r2SCAN with spin–orbit coupling gives FeCo3 (P2/m) a total spin magnetisation (μ₀M_spin) of 2.24 T. r2SCAN with spin–orbit coupling predicts that Co2Ni9Ir (P4/mmm) has a total spin magnetisation (μ₀M_spin) of 1.01 T.